Computed values

r2SCAN gives orthorhombic BaNb2Ni (space group Cmce, No. 64) a unit cell volume (128 atoms) of 3715 Å³.

PET-OMAD-S (machine-learned potential) predicts that trigonal In5AlN6 (space group P3m1, No. 156) has a unit cell volume (12 atoms) of 176.1 Å³.

PBEsol predicts that AcCuOSe (space group P4/nmm) has a unit cell volume (8 atoms) of 149.6 Å³ and a volume per atom of 18.69 Å³.

r2SCAN predicts that Ti2TcFe (space group R-3m) has a unit cell volume (hexagonal axes, Z = 6) of 337.9 Å³.

vdW-DF3-opt2 gives tetragonal Li2PbGeS4 (space group I-42m, No. 121) a unit cell volume of 332.1 Å³ and a number of atoms in the cell of 16.

LDA gives cubic MgHf3N4 (space group Pm-3m, No. 221) a unit cell volume (8 atoms) of 87.03 Å³.

r2SCAN gives La2Ru2Rh3B4 (space group Fmmm) a unit cell volume of 627.0 Å³ and a number of atoms in the cell of 44.

PBEsol predicts that monoclinic B6P5Sb (space group Cm, No. 8) has a unit cell volume of 300.6 Å³ and a number of atoms in the cell of 24.

r2SCAN gives tetragonal K4GeO4 (space group I-42m, No. 121) a unit cell volume of 434.7 Å³ and a number of atoms in the cell of 18.

r2SCAN predicts that rhombohedral HfCoSi (space group R-3m, No. 166) has a unit cell volume (hexagonal axes) of 288.7 Å³ and a number of atoms in the cell of 18.

CAM-B3LYP gives Pb2HfGeN4 (space group Cm) a unit cell volume of 263.8 Å³ and a number of formula units Z of 2.

r2SCAN gives orthorhombic Cu4Au3Al (space group Immm, No. 71) a unit cell volume of 225.4 Å³ and a number of atoms in the cell of 16.